{"compound": "Mo5B2P", "space_group": "I4/mcm, no. 140", "method": "r²SCAN", "G [GPa]": 131, "elastic modulus (E) [GPa]": 341, "Poisson coefficient": 0.30, "ρ [g/cm3]": 8.94, "modulus of hydrostatic compression [GPa]": 290, "universal anisotropy index A^U": 0.22}
{"compound": "ZnCrSnS4", "space_group": "Imma, no. 74", "method": "r²SCAN", "G [GPa]": 32.3, "elastic modulus (E) [GPa]": 84.8, "Poisson coefficient": 0.31, "ρ [g/cm3]": 4.33, "modulus of hydrostatic compression [GPa]": 75.6, "universal anisotropy index A^U": 0.47}
{"compound": "MoFe4Ru", "space_group": "F-43m, no. 216", "method": "r²SCAN", "G [GPa]": 88.2, "elastic modulus (E) [GPa]": 230, "Poisson coefficient": 0.30, "ρ [g/cm3]": 9.23, "modulus of hydrostatic compression [GPa]": 196, "universal anisotropy index A^U": 0.25}
{"compound": "BaY2Se3", "space_group": "P-3m1, no. 164", "method": "r2SCAN+rVV10", "G [GPa]": 36.0, "elastic modulus (E) [GPa]": 91.8, "Poisson coefficient": 0.28, "ρ [g/cm3]": 5.69, "modulus of hydrostatic compression [GPa]": 67.9, "universal anisotropy index A^U": 2.2}